With PBE, we obtain for Zr2NbHfS8 (C222) a unit cell volume (Z = 2) of 545.9 Å³.
With PBEsol, we obtain for GaAlIn4P4Sb2 (P1) a unit cell volume of 314.2 Å³, a number of atoms in the cell of 12 and a volume per atom of 26.19 Å³.